Calculated properties

Ba4SnTe5 (I4) by r2SCAN+rVV10 → vibrational free energy F_vib at T = 50 K 13 meV/atom, vibrational free energy F_vib at T = 100 K 3 meV/atom, vibrational free energy F_vib at T = 200 K -32 meV/atom, vibrational free energy F_vib at T = 298 K -79 meV/atom, vibrational free energy F_vib at T = 600 K -268 meV/atom, vibrational free energy F_vib at T = 1000 K -580 meV/atom